First-principles data

## cubic CaSn$_{3}$As$_{4}$ (Pm$\bar{3}$m, No. 221)
r2SCAN+rVV10 results
density: 6.06 g/cm³
energy above competing phases: 101 meV/atom
cohesive energy: 3.43 eV/atom
states at Fermi level: 0.39 per eV per atom

## pyrite-type NiAs$_{2}$
r²SCAN results
density: 7.29 g/cm³
energy above competing phases: 18 meV/atom
cohesive energy: 3.73 eV/atom
states at Fermi level: 0.22 per eV per atom
experiment: density 7.24 g/cm³ (pyrite, 298 K)

## Pt3In2 (P63/mmc)
r²SCAN results
density: 14.35 g/cm³
energy above competing phases: -47 meV/atom
cohesive energy: 4.95 eV/atom
states at Fermi level: 0.14 per eV per atom

## cubic YZn$_{2}$Al (Fm$\bar{3}$m, No. 225)
r²SCAN results
density: 5.65 g/cm³
energy above competing phases: 144 meV/atom
cohesive energy: 2.98 eV/atom
states at Fermi level: 0.22 per eV per atom

## trigonal K$_{2}$HgIn$_{6}$ (P$\bar{3}$m1, No. 164)
r²SCAN results
density: 6.10 g/cm³
cohesive energy: 2.03 eV/atom
states at Fermi level: 0.516 per eV per atom

## rhombohedral KPt$_{2}$Sn$_{2}$ (R$\bar{3}$m, No. 166)
rev-vdW-DF2 results
density: 7.98 g/cm³
states at Fermi level: 0.553 per eV per atom

## anticotunnite Li$_{2}$S
r²SCAN results
density: 1.77 g/cm³
energy above competing phases: 60 meV/atom
cohesive energy: 3.49 eV/atom
experiment: Li2S (Fm-3m): cohesive energy 247.9 kcal/mol; Li2S (fluorite, Fm-3m): density 1.63 g/cm³ (X-ray)

## triclinic ordered ReTe$_{0.5}$Se$_{1.5}$ (P$\bar{1}$, No. 2)
optB86b-vdW results
density: 9.18 g/cm³
energy above competing phases: 38 meV/atom